Computed values

At the HSE06 level, NaCd(CO3)2 [C2/c, monoclinic] shows a calculated band gap of 0.00 eV.
According to HSE06, LaGeO3Cl [C2/m, monoclinic] has a calculated least direct gap of 6.05 eV and a calculated band gap with spin-orbit coupling of 5.78 eV.
According to r2SCAN with HSE06 band edges, interstitial In in InGa7O12 [P-1] (remark: further charges may be stable) has a transition level above valence band (+1/0) of 3.90 eV and a transition level below conduction band (+1/0) of 0.03 eV.
According to r²SCAN, amorphous Ni80P20 (remark: a learned potential made the glass) has a harmonic heat capacity (500 K) of 0.451 J/(g K) and a harmonic heat capacity (600 K) of 0.457 J/(g K).
At the r²SCAN level, Y4SiO8 [C2/m, monoclinic] (at 6 gigapascals) shows a lattice constant a of 13.52 Å, a lattice constant b of 3.289 Å, a lattice constant c of 9.718 Å, a density of 4.970 g/cm³, a mean distance to the nearest neighbour of 2.008 Å and a shortest distance from Y to its first shell of neighbours of 2.104 Å.
According to r2SCAN+rVV10 shifted to the HSE06 gap, ordered AgI0.25Br0.5Cl0.25 [I-42m, tetragonal] has a calculated onset above band gap of 0.03 eV, an onset of direct absorption at 10 per μm of 4.21 eV, a direct absorption at 589 nm of 0.00 per μm and an efficiency of an ideal solar cell 0.5 μm thick by direct absorption of 12.7 %.
At the r2SCAN+rVV10 level, amorphous Si78H12O10 (2.380 g/cm3) (remark: a learned potential made the glass) shows a pressure of 3.6 GPa.
At the r2SCAN+rVV10 level, Li2InSbBr6 [R-3, rhombohedral] shows a distance to the next valence band of 1.68 eV.
According to r2SCAN+rVV10, K4P3 [Cmcm] has a mean Bader basin volume (K) of 23.1 Å³ and a mean Bader basin volume (P) of 37.6 Å³.
At the r²SCAN level, a random alloy of HfTaSi [I4/mcm] shows a mixing energy of 10.9 meV/atom, an interaction parameter of 0.066 eV per shared site, a net spin moment of 0.00 μB/atom, a density of 12.52 g/cm³ and a volume above Vegard's law of -0.6 %.
According to r2SCAN shifted to the HSE06 gap, K2Cd2TeO6 [C2/m, monoclinic] has an onset of direct absorption at 1 per μm of 4.15 eV, a calculated onset above band gap of 0.79 eV, an onset of direct absorption at 10 per μm of 4.91 eV, a direct absorption at 589 nm of 0.00 per μm and an efficiency of an ideal solar cell 0.5 μm thick by direct absorption of 0.2 %.
At the r2SCAN+rVV10 level, Cs9AlO4 (cesium aluminum oxide) [I4/mcm, tetragonal] shows a density of 2.89 g/cm³.
According to r²SCAN, La4IrSi (lanthanum iridium silicide) [P2_1/m, monoclinic] has a states at Fermi level with spin-orbit coupling of 0.92 per eV per atom and a cohesive energy with spin-orbit coupling of 4.99 eV/atom.
According to r²SCAN, Li2HfV6N9 (lithium hafnium vanadium nitride) [P6_3/mcm, hexagonal] has a volume of 8.8 Å³ per atom.
At the HSE06 level, TiSn3O8 (titanium tin oxide) [Immm, orthorhombic] (ε_biax = +1% in the (001) plane) shows a longest distance from Ti to its first shell of neighbours of 2.021 Å and a strain normal to the (001) plane of -0.390 %.
According to r2SCAN+rVV10, RuGa2(010)/TeO2(101) has a work of separation of 1.38 J/m², a shortest distance across of 1.90 Å and an interface dipole of 0.25 eV.
At the r²SCAN level, NaGeTeO5 [C2/c, monoclinic] shows a nearest neighbours (Ge–O) of 1.76 Å, a nearest neighbours (Te–O) of 1.98 Å and a nearest neighbours (Na–O) of 2.33 Å.
At the PET-OMAD-S (machine-learned potential) level, Zr2MoGe6 (zirconium molybdenum germanide) [C222, orthorhombic] shows a bulk modulus of 129 GPa.
According to r²SCAN, the Nb-Mn-Pd compound NbMnPd14 [P4/mmm, tetragonal] has a resistivity times mean free path along worst axis of 15.3 ×10⁻¹⁶ Ω m² and a spin polarisation of current of 4 %.
At the vdW-DF2 level, zinc-blende aluminium phosphide [F-43m, cubic] shows a volume of 21.6 Å³ per atom.
According to HSE06, ZrSeS [P-4m2] (+1% uniaxial strain along [100]) has a calculated smallest direct gap of 0.743 eV.
According to r²SCAN, delafossite palladium cobaltate [R-3m, rhombohedral] has a superconducting temperature at other mu star (0.10) of 0.00 K and a superconducting temperature at other mu star (0.16) of 0.00 K.
At the r2SCANh level, LiCr(CO3)2 [R-3] (remark: the magnetic order is undecided) shows a magnetic moment of 0.30 μB per atom.
At the r²SCAN level, Zr3Ni4Bi2Sb2 (zirconium nickel bismuth antimonide) [I-42m, tetragonal] shows a gap slope with pressure of -1.5 meV/GPa, a calculated gap slope with log volume of 0.17 eV, a calculated least direct gap slope with log volume of -0.13 eV and a hydrostatic bulk modulus of 111 GPa.
According to PBEsol, MoW2AlN4 [P3m1] has an elastic constant C33 of 615.3 GPa, an elastic constant C44 of 46.78 GPa, a Poisson's ratio (Hill average) of 0.366, a longitudinal speed of sound in a polycrystal of 6.145 km/s, a transverse speed of sound in a polycrystal of 2.826 km/s and an elastic Debye temperature of 422.5 K.
At the r2SCAN with HSE06 band edges level, Sc-site Mg in ScAlTeO6 [P-31c, trigonal] (remark: further charges may be stable) shows a zero phonon line (electron capture at charge 0) of 4.01 eV, a relaxation energy (electron capture at charge 0) of 1.25 eV, a mean phonon energy (electron capture at charge 0) of 65 meV, a lower bound on the Huang Rhys factor (electron capture at charge 0) of 19.1, a classical barrier to nonradiative capture (electron capture at charge 0) of 1.51 eV and an emission peak if radiative (electron capture at charge 0) of 2.75 eV.
At the r2SCAN+rVV10 level, MgHgUI6 (magnesium mercury uranium iodide) [P312, trigonal] shows a hole mass (in the ab plane) of 1.1 m_e and a hole mass (along c) of 0.45 m_e.
At the LDA level, the La-Cu compound La3Cu2 [I4/mmm, tetragonal] shows a density of states within about 0.2 eV of the Fermi level of 1.138 states/eV per atom.
At the r2SCAN+rVV10 level, KYCl4 (potassium yttrium chloride) [P2/c, monoclinic] shows a formation energy of -2.57 eV per atom.
According to r2SCAN shifted to the HSE06 gap, Ca4PbS5 (calcium lead sulfide) [C2/m, monoclinic] has a refractive index at 589 nm (along b) of 2.43, a refractive index at 589 nm (at 56° from a) of 2.43 and a refractive index at 589 nm (at 27° from c) of 2.45.
According to LDA, the Pd-Cu-Ga compound Pd3Cu3Ga2 [Pmmm, orthorhombic] has a density of states within about 0.2 eV of the Fermi level of 0.259 states/eV per atom.
According to r2SCAN+rVV10, BiInS3 (bismuth indium sulfide) [P2_1/m, monoclinic] (remark: with spin-orbit coupling) has an energy above competing phases of 33 meV/atom.